DFT (r2SCAN) run on rhombohedral LaPdAg2In4 (#166) finished: intraband plasma frequency = 4.69 eV, Fermi velocity v_F (rms) = 6.70 ×10⁵ m/s, ρλ = 15.8 ×10⁻¹⁶ Ω m², min. plasma freq. = 3.47 eV, highest plasma frequency ω_p in any direction = 5.19 eV, resistivity × MFP along the best axis = 13.1 ×10⁻¹⁶ Ω m²
DFT (r2SCAN) run on monoclinic Pd6AuAl2 (#12) finished: mean imaginary dielectric constant ε₂ due to interband transitions at wavelengths of 800 to 2500 nm = 33
hybrid DFT (HSE06) run on chalcopyrite copper gallium telluride finished: ΔE_f = -0.4 eV atom⁻¹ [experiment: formation enthalpy -168.2 kJ/mol]
DFT (r2SCAN) run on monoclinic CoIr5 (#12) (remark: metallic, and in good metals electrons carry most of the heat) finished: Pugh's ratio B/G = 1.62, longitudinal sound velocity = 5.46 km/s, transverse speed of sound = 3.18 km/s, average acoustic velocity = 3.53 km/s, Debye temp. = 438 K, minimum lattice thermal conductivity κ_min = 1.1 W m⁻¹ K⁻¹
hybrid DFT (HSE06) run on tetragonal MgNb2Ir3 (#123) finished: bulk modulus B = 214 GPa
DFT (r2SCAN) run on cubic Hf6InBi (#200) finished: first-neighbor distance r(Hf–Hf) = 2.77 angstrom, shortest Hf–In bond length = 3.13 angstrom, shortest Hf–Bi bond length = 3.14 angstrom
DFT (r2SCAN) run on orthorhombic Cu2ZnGa (#59) finished: electron occupation of the 3d subshell per copper atom = 9.8, normalized first moment of the occupied Cu 3d projected density of states about E_F = -3.58 eV, electron occupation of the 3d subshell per zinc atom = 10, normalized first moment of the occupied Zn 3d projected density of states about E_F = -7.97 eV, electron occupation of the 4s subshell per gallium atom = 1.4, normalized first moment of the occupied Ga 4s projected density of states about E_F = -7.27 eV
rVV10 run on triclinic TiS2I2 (#2), two-dimensional crystal, N = 2 layers finished: energy of cleavage = 0.3 J/m^2
DFT (r2SCAN) run on 9R-zinc sulfide finished: electron effective mass in the ab plane = 0.21 m₀, electron effective mass along [001] = 0.19 m₀ [experiment: ZnS (wurtzite, P63mc): electron mass 0.28 m_e (in the basal plane), electron mass 0.28 m_e (along c)]
DFT (r2SCAN) run on baddeleyite-type hafnium oxide, vacancy on the O sublattice paired with Mg at the Hf position (remark: the host may rearrange around Mg_Hf–v_O(+2)) finished: association energy (Mg_Hf⁰ + V_O⁺² -> (Mg_Hf–V_O)⁺², energy released on pairing) = 1.04 eV
DFT (r2SCAN) run on cubic Fr2TlGaF6 (#225) finished: principal component of the electric field gradient at the francium site = 0.00 ×10²¹ V/m², principal component of the electric field gradient at the thallium site = 0.00 ×10²¹ V/m², principal component of the electric field gradient at the gallium site = 0.00 ×10²¹ V/m², principal component of the electric field gradient at the fluorine site = 8.99 ×10²¹ V/m², (V_xx − V_yy)/V_zz at the F site = 0.00
WC run on monoclinic TiNbAl6 (#12), neutral vacancy on the Al sublattice (next to 8 Al, 1 Nb and 3 Ti), supercell size: 24 atoms finished: density of states within about 0.4 eV of the Fermi energy = 0.491 states/eV per atom
GW (G0W0 from HSE06) run on chalcopyrite CdSnSb2 finished: calculated E_gap = 0.2 eV
r2SCAN+U run on triclinic NiV2Te2O10 (#2) finished: mass-specific isochoric heat capacity at 298 K = 0.482 J/(g K)
DFT (r2SCAN) run on tetragonal BaIrSn2Ge (#107) finished: principal component of the electric field gradient at the germanium site = -10.8 ×10²¹ V/m², (V_xx − V_yy)/V_zz at the Ge site = 0.00, Ge quadrupolar coupling constant C_Q (absolute value) = 51.3 MHz, highest ν_NQR(Ge) = 8.56 MHz
DFT (r2SCAN) run on Nd2WO6 (P212121) (remark: without LO-TO splitting) finished: highest Γ-point phonon frequency = 830 cm⁻¹
DFT (r2SCAN) run on SrGdAl3O7 (Cmm2) finished: θ_CW = -1.8 K
DFT (r2SCAN) run on hexagonal Sc2Co3Ga (#194), (11-22)-oriented surface finished: surface energy per unit area = 2.0 J/m^2
DFT (PBEsol) run on trigonal Cu3Rh4Ge2 (#164) finished: density of states within about 0.2 eV of the Fermi energy = 0.702 states/eV per atom, Voigt–Reuss–Hill shear modulus = 72.99 GPa, polycrystalline Young's modulus (Hill) = 196.8 GPa, C11 = 347.2 GPa, C12 = 177.4 GPa, C13 = 147.0 GPa
DFT (LDA) run on orthorhombic Al8N2P4SbAs (#38), uniaxial strain ε = -2.25% along [001] finished: density of states within about 0.4 eV of the Fermi energy = 0.056 states/eV per atom
DFT (r2SCAN) run on TmN (Fm-3m), at 600 K finished: cubic force at classical thermal amplitudes (% of harmonic) = 16, percent 4-phonon contribution to τ⁻¹ of heat-carrying phonons = 21, off-diagonal contribution to lattice thermal conductivity in percent = 2
DFT (r2SCAN) run on tetragonal La2Pt3InSn4 (#115) finished: In quadrupolar coupling constant C_Q (absolute value) = 201 MHz, highest ν_NQR(In) = 33.5 MHz
r2SCAN+rVV10 run on orthorhombic Cs(NH3)2Se (#63) finished: ΔE_f = -0.5 eV atom⁻¹
N12 run on rhombohedral Hf2ZrTi5N8 (#160), Cr at the Ti position (site 4 of 5), 6.67% Cr doping finished: density of states within about 0.4 eV of the Fermi energy = 0.401 states/eV per atom, electron spin polarization in an energy window around E_F = -0.10 %, total spin moment m_s of the cell = 1.936 μ_B, maximum site-projected spin moment = 1.872 μ_B